| crystal | space group | functional | remark | result |
|---|---|---|---|---|
| Y3Sc3P2As3Sb | Cm, monoclinic | OFR2 | doubtful: it includes the strain energy of another functional's geometry | heat of formation -1.5 eV/atom |
| BaAg2GaSe4 | I222 | r2SCAN+rVV10 | - | absorption cross section per unit volume of a small sphere in water from 400 to 700 nm 5.7 μm²/μm³; absorption cross section per unit volume of a small sphere in water from 700 to 1350 nm 8.0 μm²/μm³ |
| Fd-3m Fe3O4(100) on Fm-3m CrN(100) | - | r2SCAN+rVV10 | - | shortest interatomic distance across the interface 2.02 angstrom; interfacial dipole energy 0.857 eV |
| ordered TiGa0.2Al0.8 | P4/mmm, tetragonal | PET-MAD-S 1.6 (machine-learned potential) | - | min. optical phonon freq. at Γ (imag. as negative) 77.28 cm⁻¹ |